DFT results

HfCuAg₂ (P4/nmm) by r²SCAN -> unit cell volume 408.2 Å³, number of formula units Z 6, volume per atom 17.01 Å³
rock-salt TiN (Fm-3m) by revPBE -> unit cell volume 77.67 Å³, number of atoms in the cell 8, volume per atom 9.709 Å³
SbB7N8 (Amm2) by rev-vdW-DF2 -> unit cell volume 323.2 Å³, number of formula units Z 2
FrAg₃S₂ (P3̄m1) by r²SCAN -> unit cell volume (6 atoms) 194.9 Å³, volume per atom 32.48 Å³
Mg3Ir2Ag (P4/mmm) by HSE06 -> unit cell volume (6 atoms) 94.36 Å³
Tl₂O (P3̄m1) by vdW-DF-cx -> unit cell volume 68.04 Å³, number of atoms in the cell 3, volume per atom 22.68 Å³
CsRbPtAs₂ (I4/m) by r²SCAN -> unit cell volume 1406 Å³, number of formula units Z 8
rutile MgF2 (P42/mnm) by PET-MAD-S 1.6+D3(BJ) (machine-learned potential) -> unit cell volume (6 atoms) 64.16 Å³
BaHI (P4/nmm) by LDA -> unit cell volume (Z = 2) 160.8 Å³
Pb₁₅NiS₄₈ (P1) by r2SCAN+rVV10 -> unit cell volume 1630 Å³, number of atoms in the cell 64, volume per atom 25.47 Å³
Sr₄Mg₈In₃Ga₃Al₂N₁₆ (Cm) by r²SCAN -> unit cell volume 972.0 Å³, number of formula units Z 2, volume per atom 13.50 Å³
RbZnSb (P6̄m2) by r²SCAN -> unit cell volume 101.4 Å³, number of atoms in the cell 3, volume per atom 33.80 Å³
hexagonal ZnS by revPBE+D3 -> unit cell volume (4 atoms) 76.72 Å³
CaBiO₃ (R3) by r2SCAN+D3(BJ)-ATM -> unit cell volume (hexagonal axes) 439.8 Å³, number of atoms in the cell 30
Sc2InN3 (P-3m1) by LDA -> unit cell volume 68.47 Å³, number of formula units Z 1
Zr₄InO₂S (P6̄m2) by r2SCAN+D3(BJ)-ATM -> unit cell volume (8 atoms) 126.5 Å³, volume per atom 15.82 Å³
GeSi₂ (P3m1) by PBE -> unit cell volume (Z = 2) 129.3 Å³, volume per atom 21.55 Å³
BaFe₂PAs (Fmm2) by r²SCAN -> unit cell volume 371.7 Å³, number of formula units Z 4
Co₂GaGe₂ (P3̄m1) by HSE06 -> unit cell volume 66.47 Å³, number of atoms in the cell 5
ordered Si₀.₅Ge₀.₅ (Cm) by Tersoff (force field) -> unit cell volume 425.5 Å³, number of atoms in the cell 20
NaPdCl4 (P21/c) by r2SCAN+rVV10 -> unit cell volume (Z = 2) 274.8 Å³
HfNbMo₂N₄ (P3m1) by PET-OMat-S (machine-learned potential) -> unit cell volume 85.30 Å³, number of atoms in the cell 8
Sn₃HgSTe₃ (R3m) by MACE-MPA-0 (machine-learned potential) -> unit cell volume (hexagonal axes, 24 atoms) 714.0 Å³
cubic Laves phase LuAl₂ (Fd3̄m) by PBEsol -> unit cell volume 452.7 Å³, number of atoms in the cell 24
CaHg₂ (P6/mmm) by r²SCAN -> unit cell volume 75.60 Å³, number of atoms in the cell 3, volume per atom 25.20 Å³
CaHgHf₂O₆ (Pmn2₁) by r2SCANh -> unit cell volume 255.6 Å³, number of formula units Z 2
CsKLa₂O₄ (P6̄m2) by vdW-DF-cx -> unit cell volume 156.3 Å³, number of formula units Z 1
Co₃Al₂Si₃O₁₂ garnet by PBEsol -> unit cell volume 1488 Å³, number of atoms in the cell 160
Co₆BSnPb (F4̄3m) by PBEsol -> unit cell volume 425.4 Å³, number of atoms in the cell 36, volume per atom 11.82 Å³
SrGa₂O₄ (Fd3̄m) by MACE-MPA-0 (machine-learned potential) -> unit cell volume (Z = 8) 735.6 Å³
C15 ZrMo2 (Fd-3m) by EAM (force field) -> unit cell volume (Z = 8) 434.1 Å³
cubic TiS₂ by r²SCAN -> unit cell volume (Z = 16) 943.9 Å³